Q: What does r²SCAN give for rhombohedral Y3Zr3TaN8 (R-3m)?
A: The unscreened plasma energy of free electrons is 4.42 eV, the lowest plasmon is 1.74 eV, the width of clear window above plasmon is 0.00 eV, the sunlight absorbed by an opaque piece is 59 %, the daylight through a 10 nm film is 88 % and the width of hyperbolic range is 0.00 eV.

Q: What does r²SCAN give for monoclinic LiAmW2O8 (P2/c)?
A: The electron mass (at 11° from c) is 2.0 m_e, the electron mass (along b) is 4.2 m_e and the electron mass (at 11° from the normal to the bc plane) is 14 m_e.

Task: estimate the r2SCAN + SOC result for tetragonal Pt5GaP (P4/mmm) (remark: The undoped crystal's own electrons and holes change the coefficient by 10 μV/K or more up to 10²⁰ per cm³ at 300 K, up to 10²¹ at 600 K and up to 10²¹ at 900 K, and the second set's often at heavier doping and lower temperature too. Those values, of which some even have their sign reversed, hang on the overlap, and on giving electrons and holes the same relaxation time. r2SCAN can close a real gap. HSE06 gives these bands no gap).
Answer: undoped conductivity over relaxation time (a, 300 K) 130 ×10¹⁸ per Ω m s, undoped conductivity over relaxation time (a, 600 K) 140 ×10¹⁸ per Ω m s, undoped conductivity over relaxation time (a, 900 K) 140 ×10¹⁸ per Ω m s, undoped conductivity over relaxation time (c, 300 K) 200 ×10¹⁸ per Ω m s, undoped conductivity over relaxation time (c, 600 K) 200 ×10¹⁸ per Ω m s and undoped conductivity over relaxation time (c, 900 K) 200 ×10¹⁸ per Ω m s

Q: What does r²SCAN give for monoclinic Pd2Au5Zn5 (C2/m)?
A: The unscreened plasma energy of free electrons is 6.41 eV, the least unscreened plasma energy over polarisations is 6.12 eV, the plasmonic quality −ε1/ε2 at 633 nm is 1.6, the sunlight absorbed by an opaque piece is 25 %, the daylight through a 10 nm film is 40 % and the width of hyperbolic range is 0.00 eV.

Q: What does r²SCAN give for tetragonal HfZrON2 (I4mm) (remark: signs depend on the cell's orientation)?
A: The electrons' part of the Pockels coefficient (r51) is -0.49 pm/V, the electrons' part of the Pockels coefficient (r33) is 0.53 pm/V and the electrons' part of the Pockels coefficient (r13) is -0.35 pm/V.

Task: estimate the r²SCAN result for tetragonal Sc3RhAu2 (P4/mmm).
Answer: interband ε2 (0.5 eV) 54, interband ε2 (0.75 eV) 35, interband ε2 (1 eV) 21, interband ε2 (1.25 eV) 9.9, interband ε2 (1.5 eV) 7.2 and interband ε2 (2 eV) 5.4

Q: What does r²SCAN give for cubic UV2Al20(110) surface (Fd-3m) (terminated by 2 Al over VAl)?
A: The work function is 4.10 eV.

Q: What does HSE06 + SOC give for electrons as charge carriers in orthorhombic SeO2 (P212121)?
A: The Seebeck coefficient at 900 K (doping 1e+18 per cm³) is -800 μV/K, the Seebeck coefficient at 900 K (doping 1e+19 per cm³) is -602 μV/K, the Seebeck coefficient at 900 K (doping 1e+20 per cm³) is -404 μV/K and the Seebeck coefficient at 900 K (doping 1e+21 per cm³) is -209 μV/K.

Task: estimate the r2SCAN+rVV10 result for Y5Te7 (C2/m).
Answer: volume 31.9 Å³/atom

Task: estimate the r2SCAN+rVV10 with HSE06 band edges result for Cmcm CaTi2O4(001)/Fm-3m LiBr(110) (remark: this method failed a lab check: a barrier's change between two metals on one substrate).
Answer: electron barrier 1.36 eV and hole barrier 4.77 eV

Q: What does r2SCAN+rVV10 give for trigonal BaLaNi2Sb2 (P-3m1)?
A: The formation energy is -0.85 eV/atom.

Task: estimate the HSE result for a randomly mixed alloy of ZnxCu1−xWO4 (x = 0.875) (P2/c).
Answer: theoretical band gap 3.43 eV

Q: What does r2SCAN+rVV10 give for monoclinic C15H18BrNO4S (P21)?
A: The electrons per atom (filled shells, N 2p) is 3.3, the band centre from the valence band top (filled shells, N 2p) is -5.17 eV, the electrons per atom (filled shells, S 3p) is 4.0, the band centre from the valence band top (filled shells, S 3p) is -2.24 eV, the electrons per atom (filled shells, Br 4p) is 5.0 and the band centre from the valence band top (filled shells, Br 4p) is -2.43 eV.

Q: What does r²SCAN give for cubic Zr3V3C (Fd-3m)?
A: The energy above hull is 88 meV/atom, the cohesive energy is 5.76 eV/atom and the density is 6.26 g/cm³.

Q: What does r2SCAN+rVV10 and r2SCAN give for tetragonal ThNI (P4/nmm)?
A: The electron Frohlich coupling is 2.07, the electron polaron binding is 79 meV, the electron polaron mass is 1.2 m_e and the mean longitudinal polar phonon is 38 meV.

Q: What does r2SCAN + SOC give for free holes in rhombohedral MgGa2SnO6 (R3)?
A: The Seebeck coefficient at 900 K (doping 1e+18 per cm³) is 879 μV/K, the Seebeck coefficient at 900 K (doping 1e+19 per cm³) is 680 μV/K, the Seebeck coefficient at 900 K (doping 1e+20 per cm³) is 482 μV/K and the Seebeck coefficient at 900 K (doping 1e+21 per cm³) is 286 μV/K.

Task: estimate the r2SCAN, against HSE06's band edges result for substitutional Pd on the In site (Pd_In) in tetragonal ordered In0.5Al0.5P (P-4m2).
Answer: defect's donor level, below the conduction-band bottom 1.84 eV, defect's acceptor level, above the valence-band top 0.99 eV and defect's deepest level, from the nearer band edge 0.99 eV

Task: estimate the r2SCAN+U result for rhombohedral Cs2NiW3O12 (R32).
Answer: volume 14.4 Å³/atom

Task: estimate the r2SCAN+rVV10 result for monoclinic Y4SiBiSe2 (P2/m).
Answer: interband ε2 (3 eV) 8.5 and interband ε2 (5 eV) 8.5

Q: What does mBJ give for rhombohedral C5N4 (R3c) (+6.75% shear deformation between [1-100] and [11-20]) (remark: doubtful)?
A: The hole mass (harmonic mean over directions) is 3.266 m_e.

Q: What does r²SCAN give for monoclinic Y2Ag3SnSe6 (C2/m)?
A: The field gradient Vzz (Y) is 1.65 ×10²¹ V/m², the field gradient's asymmetry (Y) is 0.08, the field gradient Vzz (Sn) is 0.94 ×10²¹ V/m² and the field gradient's asymmetry (Sn) is 0.19.

Q: What does r²SCAN give for cubic In2Ir2O7 (Fd-3m)?
A: The states at the Fermi level is 0.37 per eV per atom.

Task: estimate the LAK result for Ni3CuN (Pm-3m).
Answer: formation energy 0.02 eV/atom

Q: What does r2SCAN+rVV10 give for monoclinic C7H6AuCl3N2 (Cc)?
A: The hole mass (at 2° from c) is 2.5 m_e, the hole mass (along b) is 19 m_e and the hole mass (at 2° from the normal to the bc plane) is 37 m_e.